{"formula": "copper nitrate", "sg": "P2_1/c", "xc": "r2SCAN+rVV10", "barrier to sliding [meV/Å²]": 4.62, "barrier to sliding, at the harder gap if there are two [meV/Å²]": 4.62}